Computed values

| Formula | Space group | System | Functional | Remark | Result |
|---|---|---|---|---|---|
| CdHg3S4 | P-43m, cubic | using the MgHg3S4 cell parameters | rSCAN | - | hole mass (harmonic mean over directions) 0.118 m_e |
| MgBePbGeP4 | I-4, tetragonal | - | r²SCAN | - | hole mass (harmonic mean over directions) 0.237 m_e; shear modulus (Hill average) 40.59 GPa; Young's modulus (Hill average) 102.2 GPa; elastic constant C11 109.2 GPa; elastic constant C12 51.38 GPa; elastic constant C13 52.68 GPa |
| C18H16S2 | P2_1/c, monoclinic | P = 1.5 GPa | rVV10 | doubtful: two programs disagree under rVV10 | hole mass (harmonic mean over directions) 3.292 m_e |
| Lu2Tl2SSe3 | P3m1 | - | PBEsol | - | hole mass (harmonic mean over directions) 0.251 m_e; shear modulus (Hill average) 26.81 GPa; Young's modulus (Hill average) 67.72 GPa; elastic constant C11 80.19 GPa; elastic constant C12 27.70 GPa |
| K2NaLiTe2 | P-4m2, tetragonal | - | PBEsol | doubtful | hole mass (harmonic mean over directions) 0.650 m_e |
| CdMg3S3Te | R3m, rhombohedral | - | N12 | - | hole mass (harmonic mean over directions) 0.588 m_e; shear modulus (Hill average) 18.15 GPa; Young's modulus (Hill average) 48.79 GPa; elastic constant C11 81.08 GPa; elastic constant C12 39.94 GPa |
| Tl2TaSBr5 | I4mm, tetragonal | - | EV93 | doubtful | hole mass (harmonic mean over directions) 1.687 m_e |